We ran DFT-r2SCAN on Ir2Ru (Immm) (remark: without LO-TO splitting) and found that its top optical phonon is 168 cm-1.
When ZnPbSSe (P-6m2) is calculated with DFT (LDA) (remark: without LO-TO splitting), the top optical phonon is 238 cm-1.
When In3Ga5P2As6 (R3m) (-0.8% biaxial strain parallel to (0001)) is calculated with DFT-r2SCAN (remark: without LO-TO splitting), the top optical phonon is 365 cm-1.
When Na2LaBiS4 (P2/m) (+0.5% uniaxial strain along [100]) is calculated with DFT-r2SCAN (remark: without LO-TO splitting), the top optical phonon is 264 cm-1.
When CaPbSe2 (P4/mmm) (constrained to the SrPbSe2 lattice) is calculated with DFT-r2SCAN (remark: without LO-TO splitting), the top optical phonon is 128 cm-1.
When KAsO3 (P212121) is calculated with DFT-r2SCAN (remark: without LO-TO splitting), the top optical phonon is 954 cm-1.
When Zn3Al2Te6 (R3) is calculated with DFT-r2SCAN (remark: without LO-TO splitting), the top optical phonon is 315 cm-1.
When AuAg2SnBi (P3m1) is calculated with MACE-MPA-0 (machine-learned potential) (remark: without LO-TO splitting), the top optical phonon is 109 cm-1.